K2YSbSe4 (P2/m); r2SCAN+rVV10; electron density of states mass 0.55 m_e; effective density of conduction states at 300 K 1e+19 per cm³; distance to the next conduction band 0.68 eV; hole mass 0.95 m_e; hole density of states mass 3.9 m_e; effective density of valence states at 300 K 2e+20 per cm³
junction between In0.375Ga0.625As and In0.9375Ga0.0625P on InP(001); HSE06+SOC; electron barrier from the first layer into the second 0.300 eV; hole barrier from the first layer into the second 0.463 eV; calculated first layer's gap 0.602 eV; calculated second layer's gap 1.365 eV
Zr5Si4 (P41212); r2SCAN; resistivity at 300 K 82.5 μΩ cm
Ho3Co2Ge3 (Cmcm); r2SCAN; shear modulus 68.4 GPa; Young's modulus 168 GPa; Poisson ratio 0.23; density 9.24 g/cm³; hydrostatic bulk modulus 103 GPa; universal anisotropy index 0.08
NiGe(001) deposited on hexagonal NbN(10-10); r2SCAN+rVV10; work of separation 2.02 J/m²; shortest distance across 1.92 Å; contact potential -1.03 eV
GdAt2Br (C2/m); r2SCAN+rVV10; nearest neighbours (Gd–Br) 2.84 Å; nearest neighbours (Gd–At) 3.14 Å
SrTiO3 (R-3c), Li_Sr center, optimal growth conditions for forming the defect; r2SCAN with HSE06 band edges (remark: By its imaginary polar vibration the perfect crystal would distort at 0 K, and these numbers are for the undistorted form); formation energy with Fermi level at valence band top (charge +1) 1.73 eV; formation energy with Fermi level at valence band top (charge -1) 2.80 eV
NaPrW2O8 (C2/m); r2SCAN; distance to the next valence band 0.02 eV